Simulation summary

SrIn$_{2}$AsP (P6$_{3}$mc) was studied in r²SCAN+rVV10, where its cell volume per atom equals 27.1 Å³/atom.